DFT results

Q: What does r2SCAN+U give for Ni2CuCs5O8 (No. 71)?
A: The unit-cell volume (Z = 2) is 746.9 Å³.

Q: What does GGA-PBEsol give for Mg2Cd3HgSe6 (P3m1)?
A: The unit-cell volume is 330.9 Å³ and the number of formula units Z is 1.

Task: estimate the r²SCAN result for Ga3Ni2MnTi3 (No. 189).
Answer: unit-cell volume 123.6 Å³ and number of formula units Z 1

Task: estimate the HSE result for CaAl2O4 (P21/m).
Answer: unit-cell volume (14 atoms) 144.3 Å³